| Formula | Space group | System | Functional | Remark | Result |
|---|---|---|---|---|---|
| Ca2AuAs | Amm2, no. 38 | - | r2SCAN+rVV10 | - | Fermi-level density of states g(E_F) in the presence of SOC 0.18 per eV per atom |
| SrLaCu2Sb2 | P-3m1, no. 164 | - | SG4 | doubtful: it includes the strain energy of another functional's geometry | formation enthalpy -0.75 eV atom⁻¹ |
| Ca3CePu2N6 | C2/m | - | r2SCAN meta-GGA | - | minimum Pu–N interatomic distance 2.36 Å; minimum Ce–N interatomic distance 2.40 Å; minimum Ca–N interatomic distance 2.55 Å |
| AuCrSe4 | P2/m | - | r2SCAN meta-GGA | - | formation enthalpy -0.41 eV atom⁻¹ |
| Cs4PrAc3S8 | R-3m, no. 166 | - | r2SCAN+rVV10 | - | energy spacing of the two uppermost valence bands 0.00 eV |
| Zr2Ni3Si | R-3m, no. 166 | - | r2SCAN meta-GGA | - | real dielectric function ε_1(633 nm) -5.1; imaginary relative permittivity (2nk) at 633 nm 21 |
| Mg3(AsO4)2 (magnesium arsenate) | P21/c, no. 14 | - | r2SCAN meta-GGA | - | electron effective mass in a direction tilted 12 degrees from the a axis 0.44 m₀; effective electron mass at 12° to the ab-plane normal 0.47 m₀; electron m* (∥ b) 0.50 m₀ |
| GdOs2GeSi | I4mm | 189Os Mössbauer spectrum | r2SCAN meta-GGA | - | osmium isomer shift δ_IS (rel. to Ir-189 source) 0.43 mm/s |
| Sc3RuGa3Sn2 | P-62m | - | r2SCAN meta-GGA | - | density of states at the Fermi energy 0.26 per eV per atom |
| Be4Ga2Ge3SiN10 | P21, no. 4 | - | r2SCANh | - | calculated E_g 4.70 eV |
| Li2PtO3 (lithium platinate) | C2/m, no. 12 | positive charge carriers (holes) | HSE06+SOC | - | S (600 K, doping 1e+18 cm⁻³) 837 uV/K; S (600 K, doping 1e+19 cm⁻³) 638 uV/K; S (600 K, doping 1e+20 cm⁻³) 440 uV/K; S (600 K, doping 1e+21 cm⁻³) 240 uV/K |
| RbVCl3 | P63/mmc | - | r2SCAN+U+rVV10 | without LO-TO splitting | top zone-centre optical mode 321 cm^-1 |
| anorthite (CAS2) | P-1, no. 2 | Al_Ca, Wyckoff position 2i (0.19, 0.08, 0.08) | HSE06 hybrid DFT | further charges may be stable | ε(+/−) − E_v 5.02 eV; E_c − ε(+/−) 1.70 eV |
| MgMn2AuN | P4/mmm, no. 123 | - | r2SCAN meta-GGA | - | mean atoms-in-molecules (AIM) charge on Mg 1.66 e; mean atoms-in-molecules (AIM) charge on Mn 0.96 e; mean atoms-in-molecules (AIM) charge on Au -1.72 e; mean atoms-in-molecules (AIM) charge on N -1.86 e |
| ScPd3In2 | P-3m1 | - | r2SCAN meta-GGA | - | mean atoms-in-molecules (AIM) charge on Sc 1.64 e; mean atoms-in-molecules (AIM) charge on Pd -0.86 e; mean atoms-in-molecules (AIM) charge on In 0.46 e |
| SrGaSbO5 | C2/c, no. 15 | - | r2SCAN meta-GGA | - | highest polar LO phonon frequency 826 cm^-1 |
| NiHg3 | P-3m1, no. 164 | - | r2SCAN meta-GGA | - | shear modulus 18 GPa; modulus of elasticity in tension 49 GPa |
| Zn2Sn | Imm2, no. 44 | - | r2SCAN meta-GGA | - | Sn-site V_zz -8.40 ×10²¹ V/m²; tin electric field gradient (EFG) asymmetry parameter 0.39 |
| SrSiO3 | Pna21 | - | HSE06 hybrid DFT | - | calculated smallest direct gap 6.06 eV; bandgap calculated with spin–orbit coupling (SOC) 6.06 eV |
| Sc3Co2In | P4/mmm | - | r2SCAN meta-GGA | - | shear modulus 59.5 GPa; modulus of elasticity in tension 146 GPa; Poisson's ratio 0.23; density 5.67 g/cm^3; hydrostatic bulk modulus 89.5 GPa; universal elastic anisotropy index 0.27 |
| Ba2LaAlS5 | Cmc21, no. 36 | temp. 600 K | r2SCAN+rVV10 | - | v_median of heat carriers along the axis of largest κ 1.7 km s⁻¹; median relaxation time τ of the heat carriers in the direction of maximum thermal conductivity 3.8 ps |
| GaN (gallium nitride) | - | Be_Ga-Li_Ga associate | HSE06 hybrid DFT | - | metastable ε(−/2−) − E_v 0.96 eV; metastable E_c − ε(−/2−) 2.24 eV |
| ZnNiMnO4 | Imma, no. 74 | - | r2SCAN+U | - | average volume per atom 10.2 Å3/atom |
| AlSr2NbO6 | P4/mmm, no. 123 | ordering with P4/mmm symmetry, 33% of pairs unlike | r2SCAN meta-GGA | - | lattice parameter a 3.932 Å; c-axis length 7.792 Å; density 5.392 g/cm^3; nearest-neighbor distance averaged over all atoms 2.084 Å |